Calculated properties

Cd2 Hg2 Mg2 S4 Se1 Te1 (space group Cm), 2:2 superlattice; GGA-PBEsol; electron band mass 0.10 m0
ordered Rb0.5Na0.5LiS (space group P4mm); TASK; electron band mass 0.47 m0